Simulation summary

When trigonal MnSnNSb (P3m1) is calculated with r2SCAN (remark: another spin order may be lower), the total spin moment is 3.09 μB/formula unit. We ran r2SCAN on modified pyrochlore RbFe2F6 and found that its total spin moment is 0.15 μB/formula unit. We ran r2SCAN on cubic Li3HTe (Pm-3m) and found that its total spin moment is 0.00 μB/formula unit. We ran mBEEF on cubic NiCu (Pm-3m) and found that its total spin moment is 0.34 μB/formula unit. When tetragonal ScMnAl4 (I4/mmm) is calculated with r2SCAN (remark: the magnetic order is undecided), the total spin moment is 3.03 μB/formula unit. When orthorhombic Ag2SiO3 (P212121) is calculated with PBEsol, the total spin moment is 0.00 μB/formula unit. We ran vdW-DF2 on CuS2C2O6F6 (P-1) (remark: other calculations of this phase find no net moment) and found that its total spin moment is 1.00 μB/formula unit. When beta-ZrSi (Cmcm) is calculated with BEEF-vdW, the total spin moment is 0.00 μB/formula unit. When rhombohedral Nb2CN (R-3m) is calculated with PBE, the total spin moment is 0.00 μB/formula unit. When NiUSe3 (Pnma) is calculated with r2SCAN (remark: the magnetic order is undecided), the total spin moment is 2.0 μB/formula unit. When tetragonal SrEuAu4Sn4 (P4mm) is calculated with r2SCAN (remark: another spin order may be lower), the total spin moment is 6.96 μB/formula unit. When elpasolite Cs2NaLuF6 is calculated with r2SCAN, the total spin moment is 0.00 μB/formula unit. When Li2MgSiTe2Se2 (Pmn21) is calculated with r²SCAN+rVV10, the total spin moment is 0.00 μB/formula unit. When Na2HfSe3 (C2/m) is calculated with r²SCAN+D3, the total spin moment is 0.00 μB/formula unit. We ran r²SCAN+U on monoclinic Li3MgNi3OsO8 (P2) and found that its total spin moment is 0.00 μB/formula unit. When rhombohedral Cu2RhCl6 (R-3) is calculated with PBEsol (remark: another spin order may be lower), the total spin moment is 0.97 μB/formula unit.